First-principles data

## Pt₃B (P6₃22)
r2SCAN meta-GGA results
ρλ product along the least favorable axis: 13.6 ×10⁻¹⁶ Ω m²

## Sc₃Zr₃PdTe₂ (P6̄2m)
r2SCAN meta-GGA results
ρλ product along the least favorable axis: 45.7 ×10⁻¹⁶ Ω m²

## V₃W₃Cr (P1̄)
r2SCAN meta-GGA results
ρλ product along the least favorable axis: 11.3 ×10⁻¹⁶ Ω m²

## La8NSe4S3 (R-3m)
r²SCAN+rVV10 results
ρλ product along the least favorable axis: 35.3 ×10⁻¹⁶ Ω m²

## Pd₅PtSe₁₂ (C2/m)
r²SCAN+rVV10 results
ρλ product along the least favorable axis: 49.4 ×10⁻¹⁶ Ω m²

## Ni₂ZnGa₄ (R3̄m)
r2SCAN meta-GGA results
ρλ product along the least favorable axis: 19.2 ×10⁻¹⁶ Ω m²

## Ag14AuSn (Amm2)
r2SCAN meta-GGA results
ρλ product along the least favorable axis: 14.1 ×10⁻¹⁶ Ω m²

## CeIr3Si2 (Imma)
r2SCAN meta-GGA results
ρλ product along the least favorable axis: 48.2 ×10⁻¹⁶ Ω m²
degree of transport spin polarisation: -53 %

## Li₂CeSnS₄ (P2/m)
r2SCAN meta-GGA results
ρλ product along the least favorable axis: 50.7 ×10⁻¹⁶ Ω m²
degree of transport spin polarisation: -31 %

## Ni₁₅In₄Si (P4/mmm)
r2SCAN meta-GGA results
ρλ product along the least favorable axis: 19.3 ×10⁻¹⁶ Ω m²
degree of transport spin polarisation: 27 %

## LaFe₅P₃ (Cmcm)
r2SCAN meta-GGA results
ρλ product along the least favorable axis: 45.5 ×10⁻¹⁶ Ω m²
degree of transport spin polarisation: 39 %

## NdAgPb (P63mc)
r2SCAN meta-GGA results
ρλ product along the least favorable axis: 153 ×10⁻¹⁶ Ω m²

## Y₂InGe₂ (Cmmm)
r2SCAN meta-GGA results
ρλ product along the least favorable axis: 27.1 ×10⁻¹⁶ Ω m²

## ZrCuGeAs (P4/nmm)
r2SCAN meta-GGA results
ρλ product along the least favorable axis: 34.0 ×10⁻¹⁶ Ω m²

## Zr₆Bi₂Sb (P6̄2m)
r2SCAN meta-GGA results
ρλ product along the least favorable axis: 34.6 ×10⁻¹⁶ Ω m²

## ordered Ta₁.₅Nb₀.₅GaB (P3m1)
r2SCAN meta-GGA results
ρλ product along the least favorable axis: 24.6 ×10⁻¹⁶ Ω m²

## Sr2Pd2Ga (Fdd2)
r2SCAN meta-GGA results
ρλ product along the least favorable axis: 41.2 ×10⁻¹⁶ Ω m²

## Sr₂YPt₉ (R3̄m)
r2SCAN meta-GGA results
ρλ product along the least favorable axis: 29.4 ×10⁻¹⁶ Ω m²

## Pd₅AlSe (P4/mmm)
r2SCAN meta-GGA results
ρλ product along the least favorable axis: 18.5 ×10⁻¹⁶ Ω m²

## Hf4GeAs3 (P-3m1)
r2SCAN meta-GGA results
ρλ product along the least favorable axis: 40.6 ×10⁻¹⁶ Ω m²

## Nb₂Fe₃Ru (P6₃/mmc)
r2SCAN meta-GGA results
ρλ product along the least favorable axis: 26.2 ×10⁻¹⁶ Ω m²

## La₄Ag (I4/m)
r2SCAN meta-GGA results
ρλ product along the least favorable axis: 20.8 ×10⁻¹⁶ Ω m²

## Ba2AgAu3 (Fmmm)
r2SCAN meta-GGA results
ρλ product along the least favorable axis: 38.0 ×10⁻¹⁶ Ω m²

## BaRuSb₂ (Cmcm)
r²SCAN+rVV10 results
ρλ product along the least favorable axis: 27.5 ×10⁻¹⁶ Ω m²